First-principles data

Task: estimate the r²SCAN result for AuNi$_{2}$Pd$_{9}$ (P4/mmm, no. 123) (remark: another spin order may be lower).
Answer: net magnetic moment 4.72 μB per formula unit

Q: What does r²SCAN give for Co(IO$_{3}$)$_{2}$ (cobalt(II) iodate) (P2$_{1}$, no. 4)?
A: The net moment is 3.00 μB/formula unit.

Q: What does r²SCAN+rVV10 give for AsGaO$_{3}$ (P$\bar{1}$, no. 2)?
A: The net moment is 0.00 μB/formula unit.

Task: estimate the r²SCAN result for Al$_{2}$KO$_{4}$Tl (R$\bar{3}$, no. 148).
Answer: net moment 0.00 μB/formula unit